DFT results

Q: What does DFT (PBE) give for monoclinic RuRhAl2 (space group P2/m, monoclinic)?
A: The cell volume is 162.1 Å³, the number of formula units Z is 3 and the volume per atom is 13.50 Å³.

Q: What does r2SCAN meta-GGA give for orthorhombic YCuSnSe3 (space group Ama2, orthorhombic)?
A: The cell volume is 591.5 Å³ and the number of formula units Z is 4.

Q: What does HSE06+D3 give for XeF2 (space group I4/mmm)?
A: The cell volume (Z = 2) is 138.1 Å³ and the volume per atom is 23.02 Å³.

Q: What does MACE-MPA-0 (machine-learned potential) give for rhombohedral RuCu4 (space group R-3m, rhombohedral)?
A: The cell volume (hexagonal axes, 15 atoms) is 187.6 Å³ and the volume per atom is 12.51 Å³.

Task: estimate the DFT (PBEsol) result for rhombohedral Pb3Zn4S5Se2 (space group R3m, rhombohedral).
Answer: cell volume (hexagonal axes) 1052 Å³, number of atoms in the cell 42 and volume per atom 25.04 Å³

Q: What does GFN1-xTB (tight binding) give for Ag8Ga (space group I4/mmm)?
A: The cell volume (Z = 2) is 336.1 Å³ and the volume per atom is 18.67 Å³.

Q: What does HSE06 hybrid DFT give for tetragonal CdGa2SiAs4 (space group I-42m, tetragonal)?
A: The cell volume is 374.2 Å³, the number of atoms in the cell is 16 and the volume per atom is 23.39 Å³.

Task: estimate the OFR2 result for cubic Cd3SnO (space group Pm-3m, cubic).
Answer: cell volume 99.73 Å³ and number of atoms in the cell 5

Task: estimate the BEEF-vdW result for In2CO (space group R-3m).
Answer: cell volume (hexagonal axes, 24 atoms) 371.8 Å³

Q: What does DFT (PBE) give for tetragonal TaAl3 (space group P4/mmm, tetragonal)?
A: The cell volume is 67.31 Å³ and the number of formula units Z is 1.

Q: What does DFT (PBE) give for trigonal CO2 (space group P3_121, trigonal)?
A: The cell volume is 66.09 Å³ and the number of atoms in the cell is 9.

Q: What does HISS give for Sr2ZnBi2 (space group Cmc21)?
A: The cell volume (Z = 4) is 680.6 Å³.

Q: What does r2SCAN meta-GGA give for tetragonal Y5AuSe4 (space group I4/m, tetragonal)?
A: The cell volume (Z = 2) is 490.6 Å³.

Q: What does r2SCAN meta-GGA give for trigonal Ni5Cu10C2 (space group P-3m1, trigonal)?
A: The cell volume is 180.0 Å³ and the number of atoms in the cell is 17.

Task: estimate the r²SCAN+rVV10 result for GdAg2 (space group I4/mmm).
Answer: cell volume 128.0 Å³ and number of atoms in the cell 6

Q: What does r²SCAN+rVV10 give for trigonal SnMoN (space group P-3, trigonal)?
A: The cell volume is 1372 Å³ and the number of atoms in the cell is 72.

Q: What does SevenNet-0 (machine-learned potential) give for tetragonal Mn4RhAu3 (space group I4/mmm, tetragonal) (remark: not the ground state)?
A: The cell volume (16 atoms) is 257.9 Å³.

Task: estimate the PBEsol+U result for tetragonal LuCo2Ge2 (space group I4/mmm, tetragonal).
Answer: cell volume (Z = 2) 149.2 Å³

Q: What does MACE-MPA-0+D3(BJ) (machine-learned potential) give for monoclinic Bi3Sb3Se4Te5 (space group Cm, monoclinic)?
A: The cell volume is 919.0 Å³ and the number of formula units Z is 2.

Q: What does PBE+D3 give for zinc blende HgTe?
A: The cell volume is 285.9 Å³, the number of atoms in the cell is 8 and the volume per atom is 35.73 Å³.

Q: What does r²SCAN+rVV10 give for Cd2BiSb (space group P212121)?
A: The cell volume is 480.5 Å³ and the number of formula units Z is 4.

Q: What does DFT (PBE) give for rhombohedral MnCr3Te6 (space group R-3, rhombohedral)?
A: The cell volume (hexagonal axes) is 769.5 Å³ and the number of atoms in the cell is 30.

Task: estimate the r²SCAN+rVV10 result for PtTe3 (space group R-3m).
Answer: cell volume (hexagonal axes) 308.8 Å³ and number of atoms in the cell 12

Task: estimate the OFR2 result for Ti3TaMoAl (space group I4/mmm).
Answer: cell volume 390.6 Å³ and number of formula units Z 4